{"formula": "MgLaAu2Zn2(10-10) slab", "sg": "P-3m1", "case": "7.8-Å-thick slab", "xc": "DFT-r2SCAN", "density of states N(E) averaged over approximately E_F ± 0.2 eV [states/eV per atom]": 0.608}
{"formula": "La2HfO2", "sg": "I4/mmm", "xc": "DFT-PBEsol", "density of states N(E) averaged over approximately E_F ± 0.2 eV [states/eV per atom]": 1.403}
{"formula": "ScAl2Ga6", "sg": "P6/mmm", "xc": "PBEsol+SOC", "remark": "doubtful: the k-mesh, or the interpolation on it, may be too coarse", "density of states N(E) averaged over approximately E_F ± 0.2 eV [states/eV per atom]": 0.398}
{"formula": "Sc3Sb2Se", "sg": "Immm", "case": "uniaxial strain ∥ [100]: -3.6%, transverse dimensions constant", "xc": "DFT-HSE06", "density of states N(E) averaged over approximately E_F ± 0.2 eV [states/eV per atom]": 0.285, "strain-induced change in total energy [meV/atom]": 13.44, "applied uniaxial stress (σ > 0 for tension) [GPa]": -5.278}
{"formula": "NiAs-type niobium monosulfide", "sg": "P63/mmc", "case": "-2% [1-100] uniaxial strain", "xc": "DFT-PBEsol", "density of states N(E) averaged over approximately E_F ± 0.2 eV [states/eV per atom]": 0.640, "average Fermi velocity [10⁵ m/s]": 5.298, "strain-induced change in total energy [meV/atom]": 3.256, "applied uniaxial stress (σ > 0 for tension) [GPa]": -3.667}
{"formula": "HfPdSi2(010) slab", "sg": "Pmc21", "case": "7.0-Å-thick slab", "xc": "EV93", "density of states N(E) averaged over approximately E_F ± 0.2 eV [states/eV per atom]": 0.710}
{"formula": "TiNb6In", "sg": "Amm2", "xc": "DFT-PBEsol", "density of states N(E) averaged over approximately E_F ± 0.2 eV [states/eV per atom]": 0.925}
{"formula": "Ir3PtGe4", "sg": "P4/mmm", "xc": "DFT (LDA)", "density of states N(E) averaged over approximately E_F ± 0.2 eV [states/eV per atom]": 0.669}
{"formula": "BaMgAu2Ga", "sg": "I-4m2", "xc": "DFT (LDA)", "density of states N(E) averaged over approximately E_F ± 0.2 eV [states/eV per atom]": 0.531}
{"formula": "PbFe2Cl6", "sg": "P-31m", "case": "at the lattice parameters of PbMn2Cl6", "xc": "DFT-r2SCAN", "density of states N(E) averaged over approximately E_F ± 0.2 eV [states/eV per atom]": 1.087, "spin polarisation near the Fermi level [%]": -100, "highest spin magnetic moment among all atomic sites [μB]": 3.620}
{"formula": "TiCr3Te8", "sg": "R-3m", "case": "ultrathin sheet, 2 ML", "xc": "r2SCAN+rVV10", "density of states N(E) averaged over approximately E_F ± 0.2 eV [states/eV per atom]": 0.335, "spin polarisation near the Fermi level [%]": 37.70, "highest spin magnetic moment among all atomic sites [μB]": 3.091}
{"formula": "LaZnAl", "sg": "P63mc", "case": "under +3.38% shear between [11-20] and [1-100]", "xc": "DFT-r2SCAN", "remark": "doubtful: the average over energy may be far from the value at the Fermi level itself, and can even change the other way", "density of states N(E) averaged over approximately E_F ± 0.2 eV [states/eV per atom]": 0.148}
{"formula": "Ge2BiSbSe6", "sg": "Cm", "xc": "DFT-PBEsol", "density of states N(E) averaged over approximately E_F ± 0.2 eV [states/eV per atom]": 0.316}
{"formula": "LaPtNiZn", "sg": "R3m", "xc": "DFT-PBEsol", "density of states N(E) averaged over approximately E_F ± 0.2 eV [states/eV per atom]": 0.509, "average Fermi velocity [10⁵ m/s]": 4.181, "Drude ħω_p (rms average over x, y and z) [eV]": 4.170, "Drude ħω_p (ab-plane component) [eV]": 4.588, "intraband plasma energy for polarisation parallel to the c axis [eV]": 3.174, "ρ × λ (directional average) [10⁻¹⁶ Ω m²]": 15.03}
{"formula": "LaIrO4(001) slab", "sg": "P21/c", "case": "7.4-Å-thick slab", "xc": "BEEF-vdW", "density of states N(E) averaged over approximately E_F ± 0.2 eV [states/eV per atom]": 0.608}
{"formula": "CdHg2STe2", "sg": "C222", "xc": "rSCAN", "density of states N(E) averaged over approximately E_F ± 0.2 eV [states/eV per atom]": 0.023}
{"formula": "YCrRh6", "sg": "P4/mmm", "xc": "MS0", "density of states N(E) averaged over approximately E_F ± 0.2 eV [states/eV per atom]": 0.658}
{"formula": "Cd5Ag", "sg": "P-6m2", "case": "on the lattice of Au5Ag", "xc": "DFT-PBEsol", "remark": "doubtful", "density of states N(E) averaged over approximately E_F ± 0.2 eV [states/eV per atom]": 0.237}
{"formula": "Ag5Mn2Sb", "sg": "I4/mmm", "case": "at the lattice parameters of Pd5Mn2Sb", "xc": "DFT-r2SCAN", "density of states N(E) averaged over approximately E_F ± 0.2 eV [states/eV per atom]": 0.407, "highest spin magnetic moment among all atomic sites [μB]": 4.145}
{"formula": "Fe3Al", "sg": "Fm-3m", "case": "-2% biaxial strain in the (111) plane", "xc": "DFT-r2SCAN", "density of states N(E) averaged over approximately E_F ± 0.2 eV [states/eV per atom]": 0.887, "average Fermi velocity [10⁵ m/s]": 3.099, "spin polarisation near the Fermi level [%]": -61.64, "highest spin magnetic moment among all atomic sites [μB]": 2.611, "experimental value": "unstrained Fe3Al (D03, Fm-3m): ordered moment 1.46 μB (for Fe, Fe1 site)"}
{"formula": "Pt7Cu", "sg": "Fm-3m", "xc": "DFT-r2SCAN", "density of states N(E) averaged over approximately E_F ± 0.2 eV [states/eV per atom]": 1.175}
{"formula": "TaCo4Cu", "sg": "F-43m", "case": "+4.5% biaxial strain parallel to (001)", "xc": "BEEF-vdW", "density of states N(E) averaged over approximately E_F ± 0.2 eV [states/eV per atom]": 1.271, "spin polarisation near the Fermi level [%]": -54.18, "highest spin magnetic moment among all atomic sites [μB]": 1.022}
{"formula": "GeSiCSn", "sg": "P3m1", "xc": "DFT-PBEsol", "density of states N(E) averaged over approximately E_F ± 0.2 eV [states/eV per atom]": 0.069}
{"formula": "V5Cr3", "case": "(110) film, about 8 Å thick, with Fe for the outermost Cr", "xc": "DFT-PBEsol", "density of states N(E) averaged over approximately E_F ± 0.2 eV [states/eV per atom]": 1.041}